Simulation summary

We ran MACE-MPA-0 (machine-learned potential) on MnTiZr6 intermetallic (space group P-6m2, no. 187) and found that its unit cell volume is 172.9 Å³ and its number of formula units Z is 1.